DFT results

When K₂Li₄SbAs (space group Pmm2) (+2.25% biaxial strain in the (001) plane) is calculated with DFT (PBEsol), the median optical transition energy is 3.317 eV, the strain-induced change in total energy is 3.500 meV/atom and the average in-plane normal stress (+ tensile, − compressive) is 1.041 GPa.
We ran r²SCAN+rVV10 on ZnGa₂Te₃Se (space group P1) and found that its calculated band gap is 1.4 eV.